1. niobium boride Nb₅B₆ (space group Cmmm, No. 65): DFT-r2SCAN average atomic volume at 300 K 10.90 Å^3/atom, mass density at 300 K 7.33 g/cm³, static bulk modulus B0 278 GPa, K(T = 0 K) 272 GPa, K(T = 300 K) 270 GPa, isobaric heat capacity at 300 K 199 J/(mol K)
2. intermetallic V₄WMo (space group F4̄3m, No. 216): DFT-r2SCAN ΔE_hull 62 meV/atom, cohesive energy 5.40 eV/atom, DOS at the Fermi level 0.50 per eV per atom, γ_bare 7.02 mJ/(mol K²), mass density 9.49 g/cm³, E_form (SOC) -0.017 eV/atom
3. Fe₀.₇₈Zr₀.₀₇B₀.₁₅ amorphous alloy: DFT-r2SCAN (remark: a learned potential made the glass) lattice vibrational entropy at 300 K 3.21 k_B per atom, energy of zero-point motion 44.5 meV/atom
4. copper zirconium phosphide Cu₂ZrP₂ (space group P3̄m1, No. 164): DFT-r2SCAN lowest optical phonon frequency at Γ (imaginary shown as negative) 107.8 cm-1, mean linear thermal expansivity at 300 K 11.47 ppm/°C, average Grüneisen parameter at 300 K 1.952, constant-pressure heat capacity at 300 K 115.55 J/(mol K), third-law entropy at 298.15 K 147.55 J/(mol K)
5. rock-salt strontium monoselenide (SrSe) (space group Fm3̄m, No. 225): DFT (LDA) mean linear thermal expansivity at 300 K 13.33 ppm/°C, average Grüneisen parameter at 300 K 1.437, constant-pressure heat capacity at 300 K 49.22 J/(mol K), third-law entropy at 298.15 K 79.36 J/(mol K)
6. amorphous Al84Hf16 oxide: r²SCAN+rVV10 (remark: a learned potential made the glass) lattice vibrational entropy at 300 K 1.72 k_B per atom, energy of zero-point motion 87.1 meV/atom
7. intermetallic Sr₃CaCu (space group P2₁/m, No. 11): DFT-r2SCAN ΔE_hull 62 meV/atom, cohesive energy 2.25 eV/atom, DOS at the Fermi level 0.71 per eV per atom, γ_bare 8.35 mJ/(mol K²), mass density 2.80 g/cm³
8. Zr₄C₂BiSb (space group P6̄m2, No. 187): DFT-r2SCAN ΔE_hull 26 meV/atom, cohesive energy 6.19 eV/atom, DOS at the Fermi level 0.47 per eV per atom, γ_bare 8.96 mJ/(mol K²), mass density 8.11 g/cm³, E_form (SOC) -0.826 eV/atom
9. strontium rhodium silver arsenide SrRhAgAs (space group P4/nmm, No. 129): DFT-r2SCAN ΔE_hull 109 meV/atom, cohesive energy 3.88 eV/atom, DOS at the Fermi level 0.33 per eV per atom, γ_bare 3.12 mJ/(mol K²), mass density 6.91 g/cm³
10. intermetallic MgZrZn₂ (space group P4/mmm, No. 123): DFT-r2SCAN ΔE_hull 36 meV/atom, cohesive energy 2.83 eV/atom, DOS at the Fermi level 0.38 per eV per atom, γ_bare 3.56 mJ/(mol K²), mass density 5.74 g/cm³
11. Ca3In2O6 (space group Pmc21): r²SCAN, quasi-harmonic to first order, at constant pressure, with the electrons' part, if any r2SCAN-calculated heat capacity Cp at 300 K 230 J/(mol K)
12. 4Hc-tantalum(IV) selenide (TaSe2): r²SCAN+rVV10 phonon entropy Sph(50 K) 10.8 J/(mol K), phonon entropy Sph(100 K) 34.5 J/(mol K), phonon entropy Sph(200 K) 74.7 J/(mol K), phonon entropy Sph(298 K) 102.3 J/(mol K), phonon entropy Sph(600 K) 153.0 J/(mol K), phonon entropy Sph(1000 K) 190.8 J/(mol K)
13. intermetallic Sc₆AuZn₃ (space group P2₁/m, No. 11): DFT-r2SCAN ΔE_hull 71 meV/atom, cohesive energy 3.60 eV/atom, DOS at the Fermi level 0.62 per eV per atom, γ_bare 14.7 mJ/(mol K²), mass density 5.48 g/cm³, E_form (SOC) -0.408 eV/atom
14. strontium cobalt scandium oxide Sr₃CoScO₆ (space group R3̄c, No. 167): r²SCAN+U phonon entropy Sph(50 K) 10 J/(mol K), phonon entropy Sph(100 K) 48 J/(mol K), phonon entropy Sph(200 K) 141 J/(mol K), phonon entropy Sph(298 K) 221 J/(mol K), phonon entropy Sph(600 K) 390 J/(mol K), phonon entropy Sph(1000 K) 526 J/(mol K)
15. BaCd2SbP (space group P3m1): r²SCAN+rVV10 ΔE_hull 35 meV/atom, cohesive energy 2.93 eV/atom, DOS at the Fermi level 0.005 per eV per atom, γ_bare 0.055 mJ/(mol K²), mass density 5.96 g/cm³, E_form (SOC) -0.683 eV/atom
16. RaCe2Mn2O7 (space group I4/mmm): r²SCAN+U ΔE_hull 67 meV/atom, DOS at the Fermi level 0.27 per eV per atom, γ_bare 7.7 mJ/(mol K²), mass density 7.42 g/cm³, electronic density of states N(EF) with SO coupling 0.28 per eV per atom